Simulation summary

InScS3 in P21/m by r²SCAN+rVV10 => bulk modulus K 32 GPa